Computed values

| compound | space group | method | result |
|---|---|---|---|
| Zr2Ni21B6 | Fm-3m | r²SCAN | pressure dependence ∂νi/∂P of the highest-frequency vibration 4.1 cm-1/GPa; γi of the highest-frequency mode 1.77; minimum mode Grüneisen parameter for frequencies at or above 50 cm-1 1.24; incompressibility 241 GPa |
| Zn3InGaO6 | R3m | r²SCAN | pressure dependence ∂νi/∂P of the highest-frequency vibration 5.7 cm-1/GPa; γi of the highest-frequency mode 1.50; minimum mode Grüneisen parameter for frequencies at or above 50 cm-1 -1.8; incompressibility 168 GPa |
| Zr3GeO | Cmcm | r²SCAN | pressure dependence ∂νi/∂P of the highest-frequency vibration 6.0 cm-1/GPa; γi of the highest-frequency mode 2.14; minimum mode Grüneisen parameter for frequencies at or above 50 cm-1 0.9; incompressibility 157 GPa |
| Li2TaNbO6 | P4mm | r²SCAN | pressure dependence ∂νi/∂P of the highest-frequency vibration 7.9 cm-1/GPa; γi of the highest-frequency mode 1.12; incompressibility 130 GPa |
| La3MgBi5 | P63/mcm | r2SCAN+rVV10 | pressure dependence ∂νi/∂P of the highest-frequency vibration 7.4 cm-1/GPa; γi of the highest-frequency mode 1.77; minimum mode Grüneisen parameter for frequencies at or above 50 cm-1 1.0; incompressibility 56 GPa |
| NiAs-type ScTe | P63/mmc | r2SCAN+rVV10 | pressure dependence ∂νi/∂P of the highest-frequency vibration 7.3 cm-1/GPa; γi of the highest-frequency mode 2.26; minimum mode Grüneisen parameter for frequencies at or above 50 cm-1 1.4; incompressibility 68 GPa |
| GdSF | P4/nmm | r²SCAN | pressure dependence ∂νi/∂P of the highest-frequency vibration 4.4 cm-1/GPa; γi of the highest-frequency mode 1.35; minimum mode Grüneisen parameter for frequencies at or above 50 cm-1 1.35; incompressibility 111 GPa |